DFT results

Within HSE06, CaVO₂ (space group R3̄m) is found to have a mean free path above which phonons carry half of the heat at room temperature (Boltzmann transport, HSE06) of 47.3 nm and a fraction of the scattering of heat-carrying phonons arising from four-phonon (4ph) processes in an HSE06 Boltzmann transport calculation at room temperature of 5.5 %.